Calculated properties

Q: What does r²SCAN give for PdVZr<sub>2</sub>N (space group #123)?
A: The first-neighbor distance r(V–N) is 1.97 Å, the first-neighbor distance r(Zr–N) is 2.23 Å and the first-neighbor distance r(Zr–Pd) is 2.98 Å.

Task: estimate the derived from r²SCAN and from AFQMC on cohesion (with the RPA's size correction) result for galena (PbS) (space group Fm-3m).
Answer: cohesive energy density (CED) by auxiliary-field QMC 0.1417 eV/Å³

Task: estimate the HSE06 result for a configurationally random alloy of Y<sub>1.5</sub>Sc<sub>4.5</sub>WO<sub>12</sub> (space group #148).
Answer: calculated E<sub>g</sub> 4.71 eV

Task: estimate the r²SCAN result for Bi<sub>2</sub>Ge<sub>2</sub>O<sub>7</sub>(1 1 0) surface (space group #12) (top layer O, then O and Bi).
Answer: energy of occupied surface states above the valence band maximum 0.10 eV and scalar surface stress ½ Tr f (positive if tensile) 2.0 N/m

Task: estimate the r²SCAN result for MgAg2SnS4 (space group P-42m).
Answer: directional harmonic mean hole mass ⟨1/m<sub>h</sub>*⟩⁻¹ 0.486 m_0

Q: What does r²SCAN give for Hf2NiPt5 (space group Pbam)?
A: The intraband plasma frequency is 2.31 eV, the square root of the mean-square Fermi velocity is 7.15 ×10⁵ m/s, the ρ<sub>0λ</sub> product is 72.7 ×10⁻¹⁶ Ω m², the lowest Drude plasma frequency is 2.27 eV, the maximum Drude plasma frequency is 2.35 eV and the best-axis ρλ is 70.9 ×10⁻¹⁶ Ω m².

Task: estimate the r²SCAN result for Al<sub>5</sub>Rh<sub>4</sub>Ni (space group #123).
Answer: first-neighbor distance r(Ni–Al) 2.50 Å and first-neighbor distance r(Rh–Al) 2.57 Å

Task: estimate the HSE06 with spin-orbit coupling result for Si<sub>2</sub>TeS (space group #11).
Answer: offset of the lowest direct bandgap above the fundamental bandgap (HSE06 hybrid functional with spin–orbit interaction) 0.12 eV and E<sub>g</sub>(HSE06) − E<sub>g</sub>(HSE06+SOC) 0.01 eV

Q: What does LDA give for Cr<sub>2</sub>VTiN<sub>4</sub> (space group #47)?
A: The electronic DOS in a window of about ±0.2 eV centered on the Fermi energy is 0.586 states/eV per atom, the spin polarization near the Fermi level is -1.79 % and the maximum atom-resolved spin moment is 2.100 μB.

Q: What does r²SCAN give for YMgPdAu (space group F-43m)?
A: The intraband plasma frequency is 6.55 eV, the square root of the mean-square Fermi velocity is 7.55 ×10⁵ m/s and the ρ<sub>0λ</sub> product is 9.24 ×10⁻¹⁶ Ω m².

Q: What does r²SCAN+U give for rhombohedral RbNa2PuF6 (space group R3)?
A: The absolute difference between majority- and minority-spin VBM energies is 4.03 eV and the energy of the other spin channel's band edge above the conduction band minimum is 0.82 eV.

Task: estimate the HSE06 result for NiCaGe(1 0 0) surface (space group #129) (thickness t = 8.3 Å).
Answer: calculated E<sub>g</sub> 0.00 eV